Calculated properties

[r2SCAN+D3(BJ)] AsSI (P2_1/m, no. 11): lowest optical phonon at the zone centre (negative if imaginary) = -45.78 cm⁻¹
[r2SCAN meta-GGA] PdFeOTe (P4/nmm, no. 129), -1% strain applied along the [110] axis (remark: doubtful: it relaxed to a cell whose proportions differ from the given one's by over 8%): lowest optical phonon at the zone centre (negative if imaginary) = 39.48 cm⁻¹
[r2SCAN meta-GGA] CaZnO2 (P4/mmm, no. 123): lowest optical phonon at the zone centre (negative if imaginary) = -276.1 cm⁻¹
[PET-MAD-S 1.6 (machine-learned potential)] In2CuAu (Amm2, no. 38) (remark: doubtful: it relaxed to a cell whose proportions differ from the given one's by over 8%): lowest optical phonon at the zone centre (negative if imaginary) = 55.71 cm⁻¹